r²SCAN+rVV10 predicts that alpha-BeI2 has a volume of the conventional unit cell (Z = 4) of 407.5 Å³ and a volume per atom of 33.96 Å³.
MACE-MPA-0 (machine-learned potential) predicts that β-FeB in Pnma has a volume of the unit cell (8 atoms) of 62.45 Å³.